First-principles data

Q: What does r²SCAN give for K3LuIr2O9 (P6_3/mmc)?
A: The unit cell volume is 428.4 Å³, the number of atoms in the cell is 30 and the volume per atom is 14.28 Å³.

Q: What does r²SCAN give for MgGeSb2 (P3m1)?
A: The unit cell volume is 127.9 Å³ and the number of atoms in the cell is 4.

Task: estimate the PBEsol result for tetragonal IrV.
Answer: unit cell volume (2 atoms) 26.93 Å³

Task: estimate the SevenNet-0+D3(BJ) (machine-learned potential) result for POBr (P4/nmm).
Answer: unit cell volume 94.05 Å³ and number of formula units Z 2

Task: estimate the HSE06 result for ordered In0.5Ga1.5O3 (Cm).
Answer: unit cell volume (20 atoms) 235.4 Å³ and volume per atom 11.77 Å³

Task: estimate the PET-MAD-S 1.6 (machine-learned potential) result for In3GaSb4 (P-43m).
Answer: unit cell volume 267.3 Å³, number of formula units Z 1 and volume per atom 33.42 Å³

Q: What does PET-OMat-S (machine-learned potential) give for HfPd6Ge3Si3 (P-6m2)?
A: The unit cell volume (Z = 1) is 210.1 Å³ and the volume per atom is 16.16 Å³.

Q: What does PBEsol give for MnNiGe (P6_3/mmc)?
A: The unit cell volume is 71.92 Å³ and the number of atoms in the cell is 6.